[r2SCAN] Ca4Cu3NiV4O16(OH)4 (P-1): unit cell volume = 398.9 Å³, number of atoms in the cell = 36
[PET-MAD-S 1.6 (machine-learned potential)] Sc4AlBN6 (P3m1, #156): unit cell volume (12 atoms) = 149.7 Å³
[r2SCAN+D4] Zn3Te2I2 (P-4m2, #115): unit cell volume = 224.5 Å³, number of atoms in the cell = 7, volume per atom = 32.07 Å³
[MS0] TiVCo2As2 (P-4m2, #115): unit cell volume (Z = 1) = 84.46 Å³